r2SCAN+U run on CoCu3O6 in Cmmm finished: B/G = 2.72, longitudinal speed of sound = 6.81 km/s, vt = 3.38 km/s, vm = 3.80 km/s, characteristic Debye temperature Θ = 529 K, lower limit of lattice thermal conductivity = 1.7 W m⁻¹ K⁻¹